First-principles data

1. Cr2 Ga1 Se4 in #227: r²SCAN formation energy -0.77 eV per atom
2. N1 O2 Sm1 Ti1 in #31: r²SCAN formation energy -2.98 eV per atom